Simulation summary

## monoclinic UH8C14O6 (100) surface in C2/m, O-terminated, with 4 H beneath
r²SCAN+rVV10 results
outward relaxation of surface O atoms relative to the slab center: 0.00 Å

## SrCuO2 in Cmcm, (010) surface, ending in O over Sr
r2SCAN results
outward relaxation of surface O atoms relative to the slab center: -0.01 Å

## B2 PdIn (111) surface, terminated by a half layer of Pd, with In beneath
r2SCAN results
outward relaxation of surface Pd atoms relative to the slab center: -0.41 Å

## monoclinic FeRuO4 (001) surface in P21/c, terminated by 2 O, with FeRu beneath
r2SCAN results
outward relaxation of surface O atoms relative to the slab center: -0.07 Å

## V3S4 in P63/m, (0001) surface, ending in V3S4 over V3S4
r2SCAN results
outward relaxation of surface V atoms relative to the slab center: -0.46 Å

## tetragonal Th2N2Te (103) surface in I4/mmm, N-terminated, with Th2Te beneath
r2SCAN results
outward relaxation of surface N atoms relative to the slab center: -0.10 Å

## monoclinic SrRhSb (10-1) surface in P21/c, Rh-terminated, with SrSb beneath
r²SCAN+rVV10 results
outward relaxation of surface Rh atoms relative to the slab center: -1.61 Å

## monoclinic La5YP6 (10-1) surface in C2/m, La5YP6-terminated, with La5YP6 beneath
r²SCAN+rVV10 results
outward relaxation of surface P atoms relative to the slab center: -0.04 Å
outward relaxation of surface La atoms relative to the slab center: -0.05 Å
outward relaxation of surface Y atoms relative to the slab center: -0.23 Å

## triclinic Ca13Rh2 (132) surface in P-1, Ca13Rh2-terminated, with Ca13Rh2 beneath
r2SCAN results
outward relaxation of surface Rh atoms relative to the slab center: -0.22 Å

## tetragonal SrIr2As2 (001) surface in I4/mmm, terminated by a half layer of Sr, with As beneath
r2SCAN results
outward relaxation of surface Sr atoms relative to the slab center: -0.52 Å

## antiperovskite Mn3AgN (110) surface, terminated by a half layer of MnAgN, with 2 Mn beneath
r2SCAN results
outward relaxation of surface Mn atoms relative to the slab center: 0.07 Å
outward relaxation of surface N atoms relative to the slab center: -0.06 Å
outward relaxation of surface Ag atoms relative to the slab center: -0.14 Å

## tetragonal lutetium tantalate (001) surface in I41/a, terminated by 2 O, with LuTa beneath
r2SCAN results
outward relaxation of surface O atoms relative to the slab center: -0.06 Å